DFT results

C13H13NO3 (No. 2)
functional: DFT-HSE06
theoretical electronic band gap: 3.73 eV

Hf2Ti2CN3 (P-3m1)
functional: DFT-r2SCAN
theoretical electronic band gap: 0.00 eV

IrRu7 (No. 35)
functional: HISS
theoretical electronic band gap: 0.00 eV

PbCdO3 (R-3)
functional: DFT-r2SCAN
theoretical electronic band gap: 0.29 eV

BrClH2K4 (No. 10), +3% biaxial strain in the (001) plane, other dimensions held
functional: PBEsol+D3
theoretical electronic band gap: 3.56 eV

Br4Cl2Cs2Ru (No. 139)
functional: v2-sregTM
remark: doubtful: the gap is so narrow that the bands may be crossed or inverted
theoretical electronic band gap: 0.09 eV

PNO2F6 (C2/m)
functional: QSGW
theoretical electronic band gap: 11.45 eV

Ac4Rh3 (C2/m)
functional: DFT-r2SCAN
theoretical electronic band gap: 0.00 eV

Bi2CaZn2 (No. 164)
functional: DFT-r2SCAN
theoretical electronic band gap: 0.00 eV

BaGaSi (No. 194)
functional: DFT-r2SCAN
theoretical electronic band gap: 0.00 eV

double perovskite Ba2NaO6Os
functional: DFT-HSE06
theoretical electronic band gap: 1.12 eV

CeLi3Sb2 (No. 164)
functional: DFT-r2SCAN
theoretical electronic band gap: 0.40 eV